I3 Mn1 Rb1 in P63/mmc by PBEsol -> maximum local spin moment 4.249 μ_B